Computed values

formula; symmetry; theory; energy above hull [meV/atom]; cohesive energy [eV/atom]; states at Fermi level [per eV per atom]; unenhanced Sommerfeld coefficient [mJ/(mol K²)]; density [g/cm³]
Al2RuCo; P4/mmm, no. 123; DFT-r2SCAN; 27; 5.17; 0.48; 4.52; 7.15
CaPdAgZn; R3m; DFT-r2SCAN; 85; 3.05; 0.36; 3.44; 6.42
In2Ca8Si; Immm, no. 71; DFT-r2SCAN; 78; 2.73; 0.31; 8.1; 2.77
Zn4MgCa5; P4/mmm, no. 123; DFT-r2SCAN; 21; 2.00; 0.63; 15.0; 3.14